r2SCAN predicts that Sc2ZrNiAu2Al3 (Amm2) (remark: metallic, and in good metals electrons carry most of the heat) has a bulk over shear modulus of 2.56, a longitudinal sound speed of 5.05 km/s, a transverse sound speed of 2.56 km/s, a mean sound speed of 2.87 km/s, a Debye temperature of 328 K and a minimum lattice thermal conductivity of 0.84 W/(m K).